Compound	Symmetry	Method	Highest polar longitudinal optical phonon frequency [cm⁻¹]
NiPd(BO3)2	R-3, rhombohedral	r2SCAN+U and HSE06	1356